Calculated properties

formula & symmetry & method & remark & result \\
\hline
SRO (SrRuO3) & P6_3mc & r2SCAN & - & unit-cell volume (Z = 2) 135.6 Å³ \\
aragonite calcium carbonate & - & LDA & - & unit cell volume (Z = 4) 210.4 Å³ \\
IMgSe2 & P2 & r2SCAN+rVV10 & - & conventional cell volume 233.4 Å³; number of formula units Z 2 \\
ReScV & Cmcm & r2SCAN & - & unit cell volume 405.6 Å³; number of atoms in the cell 24 \\
BaCaSb4 & Pm & PBEsol & - & unit-cell volume 184.9 Å³; number of formula units Z 1 \\
CaFe2O3 & Immm & PBEsol & - & conventional cell volume (12 atoms) 128.5 Å³ \\
Ag8MgSn2 & Immm & r2SCAN & - & volume of the unit cell (22 atoms) 425.0 Å³ \\
Zn5S2Se2Te & Imm2 & MACE-MPA-0 (machine-learned potential) & - & unit cell volume 467.3 Å³; number of formula units Z 2 \\
manganese distannide (MnSn2) & I4/mcm & PBE & - & volume of the conventional unit cell 239.0 Å³; number of atoms in the cell 12 \\
FeWCl6 & Cm & r2SCAN+U+rVV10 & - & unit cell volume (Z = 4) 785.9 Å³ \\
Fe3Ni & P4/mmm & r2SCAN & - & volume of the unit cell 46.32 Å³; number of formula units Z 1 \\
ZnCN2 & I-42d & MACE-MPA-0 (machine-learned potential) & - & unit cell volume (32 atoms) 435.9 Å³; volume per atom 13.62 Å³ \\
CuMg4Pd3 & Cmcm & PET-MAD-S 1.6 (machine-learned potential) & - & cell volume V 497.8 Å³; number of atoms in the cell 32; volume per atom 15.56 Å³ \\
C2GaGeHf4 & P-6m2 & MACE-MPA-0 (machine-learned potential) & - & unit cell volume 129.2 Å³; number of formula units Z 1 \\
EuGeN2 & P3m1 & SevenNet-l3i5 (machine-learned potential) & doubtful: it relaxed to a cell whose proportions differ from the given one's by over 8% & cell volume (4 atoms) 62.03 Å³ \\
GaAlSe2 & I4/mcm & LDA & - & volume of the conventional unit cell 343.4 Å³; number of formula units Z 4 \\
CuMo3PtTiW2 & Pm & r2SCAN & - & unit cell volume (8 atoms) 121.6 Å³ \\
Be4HgI10 & I-4 & r2SCAN & - & volume of the conventional unit cell 1538 Å³; number of atoms in the cell 30 \\
Cu3AgIn4Te8 & Cm & PBEsol & - & unit cell volume 977.2 Å³; number of atoms in the cell 32 \\
NbTaV & I4mm & r2SCAN & - & unit cell volume 98.86 Å³; number of atoms in the cell 6 \\
Ti4WC5 & I4/m & r2SCAN & - & conventional cell volume (Z = 2) 202.2 Å³ \\
ScSi4Sr & I-4m2 & PET-OMat-S (machine-learned potential) & - & cell volume (Z = 2) 242.4 Å³ \\
CuLuNO & P4/mmm & r2SCAN+rVV10 & - & conventional cell volume 46.00 Å³; number of atoms in the cell 4 \\
B8 aluminum arsenide & - & PBEsol & - & cell volume V (4 atoms) 72.00 Å³ \\